DFT results

tetragonal Al5CuMo2 [P4/mmm] by r2SCAN meta-GGA → energy of formation -0.31 eV per atom
orthorhombic Pd3Rb2Se4 [Fmmm] by HSE06 hybrid DFT → lowest optical phonon at the zone centre (negative if imaginary) 46.37 cm⁻¹
VCrB2 [Pm] by DFT-LDA → density of states within about 0.4 eV of the Fermi level 0.540 states/eV per atom
monoclinic PtNi3Ag3O8 [C2/m] by HSE06 hybrid DFT → calculated gap of one spin 2.61 eV